First-principles data

| Crystal | Space group | System | Method | Remark | Result |
|---|---|---|---|---|---|
| Sc₃ZrZn₄ | P4/mmm | - | DFT-r2SCAN | - | bulk modulus K 89 GPa |
| ZnGeAsP | I2₁2₁2₁ | - | HSE06+SOC | - | intrinsic Seebeck coefficient at 900 K -185 μV K⁻¹ |
| Na₂LiAlP₂ | Cmce | holes in the valence band | HSE06+SOC | - | peak relaxation-time-normalized power factor at 300 K 27 ×10¹⁰ W/(m K² s); peak relaxation-time-normalized power factor at 600 K 51 ×10¹⁰ W/(m K² s); peak relaxation-time-normalized power factor at 900 K 63 ×10¹⁰ W/(m K² s) |
| VCr₂Ru | F4̄3m | - | DFT-r2SCAN | - | formation energy from the elements -0.1 eV per atom |
| Hf₂(CN₂)N₂ | P3̄m1 | - | rev-vdW-DF2 | - | density 8.18 g/cm³; energy above the convex hull of competing phases -17 meV/atom |
| SrCoAl₂ | Cmcm | - | DFT-PBEsol | without LO-TO splitting | maximum zone-center phonon frequency (no LO-TO splitting) 352 cm^-1 |
| TbMgSn (110) | I4/mmm | outermost layer a half layer of Mg, subsurface TbSn | DFT-r2SCAN | - | mean of the two principal surface stresses (tension positive) 0.6 N/m |
| Li₂RhNpO₆ | P2₁/c | - | DFT-r2SCAN | - | first-neighbor distance r(Rh–O) 1.96 angstrom; first-neighbor distance r(Li–O) 1.99 angstrom; first-neighbor distance r(Np–O) 2.04 angstrom |
| MgSnS3 | R-3 | - | HSE06+D3(BJ) | - | calculated lowest direct bandgap 2.737 eV; orientationally averaged effective hole mass (harmonic average) 0.752 mₑ |
| MgGa2Se2S2 | R-3m | S vacancy | r2SCAN+rVV10 with HSE06 band edges | further charges may be stable | E_ZPL (electron capture, initial charge +1) 1.53 eV; Franck–Condon shift for electron capture at charge +1 0.92 eV; average phonon energy ⟨ħω⟩ for electron trapping at a defect of charge +1 22 meV; Huang–Rhys factor (lower bound) for electron capture in the +1 charge state 42.5; classical barrier for nonradiative electron capture in the +1 charge state 0.10 eV; peak photon energy emitted if electron capture by the +1 charge state is radiative 0.61 eV |
| V₂Ru₅Ir | Amm2 | - | DFT-r2SCAN | - | absolute value of the spin moment μS at the V site (SOC included) 0.57 μ_B; absolute value of the spin moment μS at the Ru site (SOC included) 0.13 μ_B; total spin moment (SOC included) 0.60 μB per formula unit |
| CsAg₂ClF₂ | P2₁/m | - | r2SCAN+rVV10 | - | Vzz at the Cl nucleus 7.30 ×10²¹ V/m²; asymmetry parameter of the electric field gradient at Cl 0.28; unsigned quadrupole coupling constant (QCC) of Cl 14.4 MHz; highest Cl NQR frequency 7.30 MHz |
| BaRh₃Zn₂ | P6/mmm | (0001) biaxial strain, ε = -2.4% | DFT-HSE06 | - | elastic strain energy 12.98 meV/atom; average in-plane normal stress (+ tensile, − compressive) -4.977 GPa |
| CuNi2Fe3(PO4)6 | R3 | - | r2SCAN+U | - | Vzz at the Cu nucleus 1.37 ×10²¹ V/m²; asymmetry parameter of the electric field gradient at Cu 0.00; unsigned quadrupole coupling constant (QCC) of Cu 7.27 MHz; highest Cu NQR frequency 3.63 MHz |
| zinc-blende CdS | F-43m | +2.4% uniaxial strain along [111] | DFT-r2SCAN | - | elastic strain energy 3.139 meV/atom; longitudinal stress in uniaxial tension (+) or compression (−) 1.684 GPa |
| U₂OsC₂ | I4/mmm | - | DFT-r2SCAN | - | magnetic moment per atom 0.0 μB/atom |
| Al4PAs3 | P-4m2 | - | DFT-r2SCAN | - | orientationally averaged effective hole mass (harmonic average) 0.290 mₑ |
| Mg₂Pd₂Ga₃ | - | slab cut parallel to the (001) plane, ≈12-Å-thick layer with the outermost Ga substituted by In, indices in the ordered crystal's lattice basis | DFT-r2SCAN | - | electronic DOS in a window of about ±0.2 eV centered on the Fermi energy 0.451 states/eV per atom |
| ZnPtF6 | P-31c | at 300 K | DFT-r2SCAN | - | a-axis lattice thermal conductivity of a single 100 nm grain 3.3 W m⁻¹ K⁻¹; b-axis κph within one 100 nm crystallite 3.3 W m⁻¹ K⁻¹; lattice thermal conductivity κL of an individual 100 nm crystallite along the c axis 5.3 W m⁻¹ K⁻¹ |
| CuHgInTe₃ | Cm | electron transport | r2SCAN+SOC | The undoped crystal's own electrons and holes change the coefficient by 10 μV/K or more up to 10¹⁸ per cm³ at 300 K, up to 10¹⁸ at 600 K and up to 10¹⁹ at 900 K, and the second set's often at heavier doping and lower temperature too. Those values hang on the gap, and on giving electrons and holes the same relaxation time. r2SCAN usually makes a gap too narrow. HSE06 gives these bands a gap of 0.34 eV | 300 K Seebeck coefficient when doped to 1e+18 carriers per cubic centimeter -91 μV K⁻¹; 300 K Seebeck coefficient when doped to 1e+19 carriers per cubic centimeter -45 μV K⁻¹ |
| KZn(BH₄)Cl₂ | P2₁/m | - | DFT-r2SCAN | - | Vzz at the K nucleus -1.25 ×10²¹ V/m²; asymmetry parameter of the electric field gradient at K 0.52; unsigned quadrupole coupling constant (QCC) of K 1.82 MHz; highest K NQR frequency 0.948 MHz; Vzz at the Zn nucleus 9.81 ×10²¹ V/m²; asymmetry parameter of the electric field gradient at Zn 0.36 |
| Sc2MgO | R-3m | - | DFT-r2SCAN | - | G 42 GPa; Young's modulus 107 GPa |
| Sc₄Mn₂Ga₃C₃ | C2/c | - | DFT-r2SCAN | - | Vzz at the Mn nucleus -1.95 ×10²¹ V/m²; asymmetry parameter of the electric field gradient at Mn 0.75; unsigned quadrupole coupling constant (QCC) of Mn 15.5 MHz; highest Mn NQR frequency 4.29 MHz |
| RbRhUS₃ | Cmcm | - | DFT-r2SCAN | - | occupied U 5f band center relative to the Fermi level -1.01 eV; S 3p orbital occupancy per atom 4.4; occupied S 3p band center relative to the Fermi level -3.60 eV |